First-principles data

DFT-PBE run on MgCdZn2S4 (Pm) finished: conventional cell volume = 178.1 Å³, number of formula units Z = 1